DFT results

formula, symmetry, case, method, remark, result
MgZn2Se3, Cmc21, -, DFT-r2SCAN, -, volume 23.9 Å³/atom
YIrZn(100), #63, 4.1 Å film, DFT-HSE06, -, density of states within about 0.2 eV of the Fermi level 0.336 states/eV per atom
Sr2AgAuO4, C2/m, at 600 K, DFT-r2SCAN, -, lattice thermal conductivity within one 100 nm grain (a) 3.0 W/(m K); lattice thermal conductivity within one 100 nm grain (b) 2.0 W/(m K); lattice thermal conductivity within one 100 nm grain (c) 1.9 W/(m K)
C2H6Cd, #14, on the lattice of C2H6Zn, r²SCAN+D3(BJ), doubtful, hole mass (harmonic mean over directions) 1.780 m_e
Pd5TlSb, P4/mmm, -, DFT-r2SCAN, -, calculated band gap with spin-orbit coupling 0.00 eV
"tetragonal YSi2(001)/ZnAl2Se4(001) interface, fit 2", -, -, r²SCAN+rVV10, -, shortest distance across 2.45 Å; interface dipole -1.07 eV
YMg3, #194, on the lattice of YAl3, DFT-PBEsol, -, density of states within about 0.2 eV of the Fermi level 0.668 states/eV per atom
ScMgAuIn, #216, -, DFT-r2SCAN, -, absorption of a small sphere in water (400 to 700 nm) 15 μm²/μm³; absorption of a small sphere in water (700 to 1350 nm) 7.0 μm²/μm³
crystalline Hf3ScN4 on amorphous Al2O3 with 7 O/nm² between them, -, -, r²SCAN with HSE06 band edges, a learned potential made the glass; doubtful, hole barrier 3.421 eV
HfZrInGa, #99, -, DFT-PBEsol, -, lowest optical phonon at the zone centre (negative if imaginary) 88.92 cm⁻¹; resistivity from phonons at 300 K (in the basal plane) 16.14 μΩ cm; resistivity from phonons at 300 K (along c) 58.91 μΩ cm; electron-phonon coupling constant λ 0.431; electrons' mean free path at 300 K 6.494 nm
SrMgTiPt2, #119, -, DFT-r2SCAN, -, interband ε2 (3 eV) 9.5; interband ε2 (5 eV) 7.2
ZrMn2Pt9, #123, -, DFT-r2SCAN, -, net moment 0.78 μB/atom